Calculated properties

Compound	Symmetry	System	Functional	Remark	Result
cubic antiperovskite Na3OCl	-	S substituting for Cl (SCl)	r2SCAN with HSE06 band edges	further charges may be stable	ZPL energy for electron capture by the 0 charge state 2.24 eV; structural relaxation energy after a defect of charge 0 captures an electron 1.07 eV; average vibrational quantum for electron capture by a centre of charge 0 29 meV; Huang–Rhys factor (lower bound) for electron capture in the 0 charge state 36.8; classical electron capture barrier ΔEb (initial charge 0) 0.32 eV; free-to-bound emission peak (radiative electron capture, initial q = 0) 1.17 eV
cubic ordered Hg0.25Cd0.75S	P-43m	S-on-Hg antisite defect (SHg)	r2SCAN+rVV10 with HSE06 band edges	-	ZPL energy for electron capture by the +1 charge state 1.05 eV; structural relaxation energy after a defect of charge +1 captures an electron 0.54 eV; average vibrational quantum for electron capture by a centre of charge +1 20 meV; Huang–Rhys factor (lower bound) for electron capture in the +1 charge state 27.7; classical electron capture barrier ΔEb (initial charge +1) 0.12 eV; free-to-bound emission peak (radiative electron capture, initial q = +1) 0.51 eV